* Ru2CrSi [P4/mmm]: r2SCAN meta-GGA atomic volume 12.8 Å^3/atom
* RbBaNpO4 [I4mm, #107]: r2SCAN meta-GGA formation enthalpy -3.00 eV per atom
* amorphous La2O3-doped TiO2 (24.2 mol% La2O3): r2SCAN+rVV10 (remark: a learned potential made the glass) κ_min (Cahill-Pohl, 300 K) 0.97 W/mK, Cahill-Pohl minimum thermal conductivity at high temperature 1.1 W/mK, longitudinal sound velocity vl 5.48 km/s, transverse sound speed cT 2.79 km/s
* austenite (Fe): r2SCAN meta-GGA PDOS(EF) of iron 3d orbitals per eV per atom of Fe 0.63
* beta-HCoO2, (10-10) slab, 4.9 Å film: r2SCAN meta-GGA E_vac − EF 6.48 eV
* SbGaSO6 [P312]: DFT (PBEsol) formation enthalpy -1.23 eV per atom
* CaRu2SiC [Cmcm, #63]: r2SCAN meta-GGA imaginary part of the dielectric constant due to interband transitions at 0.5 eV 52, imaginary part of the dielectric constant due to interband transitions at 0.75 eV 38, imaginary part of the dielectric constant due to interband transitions at 1 eV 41, imaginary part of the dielectric constant due to interband transitions at 1.25 eV 27, imaginary part of the dielectric constant due to interband transitions at 1.5 eV 19, imaginary part of the dielectric constant due to interband transitions at 2 eV 12
* Nb4Ru [R-3m, #166], (01-12) slab: r2SCAN meta-GGA E_vac − EF 3.57 eV
* Zn3Al2S6 [R3, #146]: r2SCAN meta-GGA Pugh ratio (K/G) 1.78, P-wave velocity VP 5.40 km/s, shear wave velocity 3.06 km/s, average speed of sound 3.41 km/s, Debye temperature 369 K, glass limit of κ_lat 0.85 W/mK
* KNaSnS2 [C2/m]: r2SCAN+rVV10 shifted to the HSE06 gap calculated E_onset − Eg 0.03 eV, direct absorption onset at α = 10 μm⁻¹ 3.19 eV, direct optical absorption coefficient α at λ = 589 nm 0.00 per μm, η_max of an ideal 0.5 μm thick solar cell (direct transitions only) 14.8 %
* CdTlP3O6 [R3, #146]: DFT (PBEsol) Hill-averaged shear modulus GH 16.44 GPa, Young's modulus E in the Hill approximation 43.29 GPa, C11 54.10 GPa, C12 26.73 GPa, C13 26.89 GPa
* ZnHfN2 [I-42d, #122], hole carriers: HSE06 with spin–orbit coupling 300 K Seebeck coefficient when doped to 1e+18 carriers per cubic centimeter 717 μV/K, 300 K Seebeck coefficient when doped to 1e+19 carriers per cubic centimeter 519 μV/K, 300 K Seebeck coefficient when doped to 1e+20 carriers per cubic centimeter 324 μV/K, 300 K Seebeck coefficient when doped to 1e+21 carriers per cubic centimeter 147 μV/K
* ZrTiF6 [R-3m]: r2SCAN+U shifted to the HSE06 gap long-wavelength index of refraction 1.64, high-frequency dielectric constant 2.69, index of refraction at 589 nm 3.02, direct absorption onset at α = 1 μm⁻¹ 1.99 eV, calculated E_onset − Eg 0.13 eV, direct absorption onset at α = 10 μm⁻¹ 2.08 eV
* Mg3TeO6 [R-3, #148], neutral missing O atom (VO): r2SCAN+rVV10 vacancy-induced Δμ_tot 0.00 Bohr magnetons
* sulfospurrite (Ca5Si2O8(SO4)): r2SCAN meta-GGA formation enthalpy -3.04 eV per atom
* CaTa2Ir2 [I4/mmm, #139]: r2SCAN meta-GGA formation enthalpy -0.60 eV per atom